Calculated properties

| formula | space group | case | method | remark | result | experimental value |
|---|---|---|---|---|---|---|
| NaClF<sub>2</sub> | P6<sub>3</sub>/mmc | - | PBEsol | without LO-TO splitting | highest Γ-point phonon frequency 607 cm-1 | - |
| Mg<sub>4</sub>ScRh<sub>5</sub> | P4/mmm | Mg-site Al (AlMg) (next to 5 Mg, 8 Rh and 1 Sc), 1 in every 16 substituted | SevenNet-l3i5 (machine-learned potential) | - | substitution energy -1.35 eV | - |
| Sr<sub>2</sub>La<sub>2</sub>MgTi<sub>3</sub>O<sub>12</sub> | P2<sub>1</sub>/c | - | r2SCAN | - | absolute value of eQV_zz/h at the lanthanum nucleus 57.4 MHz; highest zero-field quadrupole resonance frequency of the La nuclei 11.4 MHz; zz component of the Mg electric-field-gradient tensor in its principal axis system 1.48 ×10²¹ V/m²; EFG asymmetry parameter η at the Mg site 0.13; absolute value of eQV_zz/h at the magnesium nucleus 7.13 MHz; highest zero-field quadrupole resonance frequency of the Mg nuclei 2.13 MHz | - |
| Ac<sub>2</sub>SeF<sub>4</sub> | R-3m | - | r2SCAN | - | ⟨q<sub>Bader</sub>⟩(Ac) 2.37 e; ⟨q<sub>Bader</sub>⟩(Se) -1.38 e; ⟨q<sub>Bader</sub>⟩(F) -0.84 e | - |
| Se<sub>62</sub>Ga<sub>26</sub>Ge<sub>12</sub> glass | - | - | r2SCAN+rVV10 | a learned potential made the glass | material density 4.550 g/cm3; Young's modulus 26.9 GPa; average coordination number Z 3.00; mean bond length ⟨d⟩ 2.422 Å; E<sub>form</sub> -0.447 eV atom⁻¹ | - |
| NiPd<sub>3</sub>S<sub>4</sub> | P4<sub>2</sub>/m | - | r2SCAN | - | pressure derivative of the band gap 10.1 meV/GPa; calculated band gap volume deformation potential -1.27 eV; calculated volume deformation potential of the minimum direct band gap -2.53 eV; bulk modulus 125 GPa | - |
| BaGaAs | C2/m | - | r2SCAN+rVV10 | - | R at λ = 450 nm 42 %; R at λ = 550 nm 37 %; R at λ = 633 nm 34 %; R at λ = 650 nm 34 % | - |
| CsRbSiSe<sub>2</sub>S | C2/m | - | r2SCAN with spin–orbit coupling | - | r2SCAN band gap with spin-orbit coupling 2.92 eV | - |
| K2ZnSn2Se6 | P4/ncc | - | BEEF-vdW | - | calculated band gap 1.54 eV | K2ZnSn2Se6 (tetragonal): band gap = 1.71 eV |
| Mg<sub>2</sub>HfB<sub>6</sub> | P6/mmm | - | anisotropic Eliashberg theory in r2SCAN | - | anisotropic Migdal–Eliashberg critical temperature T<sub>c</sub> calculated with r²SCAN 41.9 K | - |
| Ga<sub>2</sub>Te<sub>3</sub> | I4<sub>1</sub>md | - | r2SCAN+rVV10 | - | E(VB) − E(VB−1) 0.00 eV | - |
| Ti5Si3 on Si(001), with segregated Sn | - | - | r2SCAN | - | interfacial energy σ 1.04 J m-2 | - |